Simulation summary

* Ac2HfN2S2 [I4/mmm]: DFT (r2SCAN) unit cell volume (14 atoms) 282.1 Å³
* wurtzite zinc oxide: DFT (LDA) unit cell volume (Z = 2) 46.06 Å³
* PbMgSe2 [P3m1]: PET-OMAD-S (machine-learned potential) unit cell volume (4 atoms) 126.8 Å³
* Mg3(BO3)2 (magnesium orthoborate) [R-3c]: DFT (r2SCAN) unit cell volume (hexagonal axes, 66 atoms) 608.5 Å³
* CoZnTe2 [P-3m1]: DFT (PBEsol) unit cell volume 78.27 Å³, number of atoms in the cell 4, volume per atom 19.57 Å³
* CdHgMgS4Zn [I-4]: SOGGA unit cell volume 361.6 Å³, number of atoms in the cell 16, volume per atom 22.60 Å³
* Zr3ZnC2 [P63/mmc]: DFT (r2SCAN) unit cell volume 189.5 Å³, number of formula units Z 2, volume per atom 15.79 Å³
* Ba2NdBiO6 [P21/c]: DFT (r2SCAN) unit cell volume (Z = 2) 334.2 Å³
* yttrium nickel palladium germanide (Y2NiPdGe) [Imm2]: DFT (r2SCAN) unit cell volume 193.4 Å³, number of atoms in the cell 10
* As4BeCdGe2 [I-42m]: r2SCAN0+SOC unit cell volume (Z = 2) 350.2 Å³
* rubidium potassium palladium fluoride (RbK2PdF6) [P21/c]: DFT (r2SCAN) unit cell volume 362.0 Å³, number of formula units Z 2
* palladium copper arsenide (Pd2CuAs) [Fm-3m]: HISS+SOC unit cell volume 228.1 Å³, number of atoms in the cell 16
* thallium americium sulfide (Tl3AmS3) [P21/m]: r2SCAN+rVV10 unit cell volume 407.5 Å³, number of formula units Z 2
* barium niobium cobalt arsenide (BaNb2Co2As4) [Imma]: DFT (r2SCAN) unit cell volume 805.7 Å³, number of formula units Z 4
* zincblende magnesium telluride: PBEsol+D3(BJ) unit cell volume 262.3 Å³, number of atoms in the cell 8
* GaAl2NP2 [Cm]: DFT (r2SCAN) unit cell volume (Z = 2) 198.5 Å³
* zirconium titanium nitride (ZrTi2N3) [Immm]: PET-OMAD-S (machine-learned potential) unit cell volume 122.2 Å³, number of formula units Z 2
* CCl3Sc3 [I4132]: DFT (r2SCAN) unit cell volume (Z = 8) 1002 Å³, volume per atom 17.90 Å³
* ullmannite-type BiIrSe: r2SCAN+rVV10 unit cell volume (12 atoms) 252.2 Å³, volume per atom 21.02 Å³
* InS (indium monosulfide) [P-1]: rev-vdW-DF2 unit cell volume 94.43 Å³, number of atoms in the cell 4
* intermetallic HfPd9Sn2 [P4/mmm]: DFT (r2SCAN) unit cell volume 191.3 Å³, number of atoms in the cell 12
* NaPb4Ta3O12 [Im-3m]: hybrid DFT (HSE06) unit cell volume (40 atoms) 542.8 Å³
* intermetallic Sr2Cu2Al [Immm]: MACE-MPA-0 (machine-learned potential) unit cell volume (10 atoms) 258.6 Å³
* sodium iridium selenide (NaIrSe2) [R-3m]: HISS+SOC unit cell volume (hexagonal axes) 245.4 Å³, number of formula units Z 3